## Li2TeO3 (C2/c), hole transport
r2SCAN + SOC results
highest power factor over relaxation time (300 K): 8.6 ×10¹⁰ W/(m K² s)
highest power factor over relaxation time (600 K): 14 ×10¹⁰ W/(m K² s)
highest power factor over relaxation time (900 K): 14 ×10¹⁰ W/(m K² s)

## CdH10C8O12 (P-1), electrons in the conduction band
r2SCAN + SOC results
highest power factor over relaxation time (300 K): 10 ×10¹⁰ W/(m K² s)
highest power factor over relaxation time (600 K): 14 ×10¹⁰ W/(m K² s)
highest power factor over relaxation time (900 K): 14 ×10¹⁰ W/(m K² s)

## RbSmO2 (R-3m), hole transport
HSE06 hybrid DFT results
highest power factor over relaxation time (300 K): 46 ×10¹⁰ W/(m K² s)
highest power factor over relaxation time (600 K): 65 ×10¹⁰ W/(m K² s)
highest power factor over relaxation time (900 K): 68 ×10¹⁰ W/(m K² s)

## ZnSn2O5 (Cmcm), hole transport
HSE06 + SOC results
highest power factor over relaxation time (600 K): 54 ×10¹⁰ W/(m K² s)
highest power factor over relaxation time (900 K): 69 ×10¹⁰ W/(m K² s)

## C12H8O14Sr2 (P-1), electrons in the conduction band
r2SCAN + SOC results
remark: The electrons are so heavy that they may hop rather than move in bands, which the calculation assumes
highest power factor over relaxation time (300 K): 5.6 ×10¹⁰ W/(m K² s)
highest power factor over relaxation time (600 K): 3.9 ×10¹⁰ W/(m K² s)
highest power factor over relaxation time (900 K): 2.8 ×10¹⁰ W/(m K² s)

## Se (C2221), holes
r2SCAN + SOC results
highest power factor over relaxation time (300 K): 21 ×10¹⁰ W/(m K² s)
highest power factor over relaxation time (600 K): 52 ×10¹⁰ W/(m K² s)
highest power factor over relaxation time (900 K): 71 ×10¹⁰ W/(m K² s)

## Sc3O3(PO4) (R3m), electrons in the conduction band
HSE06 + SOC results
highest power factor over relaxation time (300 K): 18 ×10¹⁰ W/(m K² s)
highest power factor over relaxation time (600 K): 28 ×10¹⁰ W/(m K² s)
highest power factor over relaxation time (900 K): 30 ×10¹⁰ W/(m K² s)

## GeSeS (Pmm2), electrons in the conduction band
r2SCAN + SOC results
remark: The undoped crystal's own electrons and holes change the coefficient by 10 μV/K or more up to 10¹⁹ per cm³ at 600 K and up to 10¹⁹ at 900 K, and the second set's often at heavier doping and lower temperature too. Those values hang on the gap, and on giving electrons and holes the same relaxation time. r2SCAN usually makes a gap too narrow. HSE06 gives these bands a gap of 0.92 eV
highest power factor over relaxation time (300 K): 6.9 ×10¹⁰ W/(m K² s)
highest power factor over relaxation time (600 K): 24 ×10¹⁰ W/(m K² s)
highest power factor over relaxation time (900 K): 50 ×10¹⁰ W/(m K² s)

## claudetite (As2O3) (P21/c), hole transport
HSE06 + SOC results
highest power factor over relaxation time (300 K): 10 ×10¹⁰ W/(m K² s)
highest power factor over relaxation time (600 K): 18 ×10¹⁰ W/(m K² s)
highest power factor over relaxation time (900 K): 23 ×10¹⁰ W/(m K² s)

## LaCuSe2 (P21/c), hole transport
HSE06 + SOC results
highest power factor over relaxation time (300 K): 4.3 ×10¹⁰ W/(m K² s)
highest power factor over relaxation time (600 K): 14 ×10¹⁰ W/(m K² s)
highest power factor over relaxation time (900 K): 24 ×10¹⁰ W/(m K² s)

## PbTi2O5 (Pmmn), electrons
r2SCAN + SOC results
highest power factor over relaxation time (300 K): 11 ×10¹⁰ W/(m K² s)
highest power factor over relaxation time (600 K): 21 ×10¹⁰ W/(m K² s)
highest power factor over relaxation time (900 K): 28 ×10¹⁰ W/(m K² s)

## Ba2CaWN4 (Fddd), hole transport
r2SCAN + SOC results
highest power factor over relaxation time (300 K): 9.5 ×10¹⁰ W/(m K² s)
highest power factor over relaxation time (600 K): 17 ×10¹⁰ W/(m K² s)
highest power factor over relaxation time (900 K): 20 ×10¹⁰ W/(m K² s)

## Li2C2O4 (P21/c), electrons in the conduction band
HSE06 + SOC results
highest power factor over relaxation time (300 K): 13 ×10¹⁰ W/(m K² s)
highest power factor over relaxation time (600 K): 22 ×10¹⁰ W/(m K² s)
highest power factor over relaxation time (900 K): 29 ×10¹⁰ W/(m K² s)

## CsB3H8 (Cmcm), electrons in the conduction band
r2SCAN + SOC results
highest power factor over relaxation time (300 K): 18 ×10¹⁰ W/(m K² s)
highest power factor over relaxation time (600 K): 37 ×10¹⁰ W/(m K² s)
highest power factor over relaxation time (900 K): 47 ×10¹⁰ W/(m K² s)

## SrCuBi (P63/mmc), hole transport
r2SCAN + SOC results
remark: The undoped crystal's own electrons and holes change the coefficient by 10 μV/K or more up to 10¹⁹ per cm³ at 300 K, up to 10²⁰ at 600 K and up to 10²⁰ at 900 K, and the second set's often at heavier doping and lower temperature too. Those values, of which some even have their sign reversed, hang on the overlap, and on giving electrons and holes the same relaxation time. r2SCAN can close a real gap
highest power factor over relaxation time (300 K): 1.2 ×10¹⁰ W/(m K² s)
highest power factor over relaxation time (600 K): 4.7 ×10¹⁰ W/(m K² s)
highest power factor over relaxation time (900 K): 10 ×10¹⁰ W/(m K² s)

## RbBe2P3O10 (C2/c), electrons in the conduction band
r2SCAN + SOC results
highest power factor over relaxation time (300 K): 3.1 ×10¹⁰ W/(m K² s)
highest power factor over relaxation time (600 K): 8.5 ×10¹⁰ W/(m K² s)
highest power factor over relaxation time (900 K): 16 ×10¹⁰ W/(m K² s)